Computed values

## Li2Ni6O7 in R-3m
r2SCAN+U+rVV10 results
total spin moment: 0.00 μB/formula unit

## SnVO₄ in Cmmm
r2SCAN+U results
total spin moment: 1.00 μB/formula unit

## CsCl-type iron monoaluminide
DFT-LDA results
remark: other calculations of this phase find no net moment
total spin moment: 0.66 μB/formula unit

## antiperovskite Sm₃InN
DFT (PBEsol) results
remark: other calculations of this phase find no net moment
total spin moment: 17.42 μB/formula unit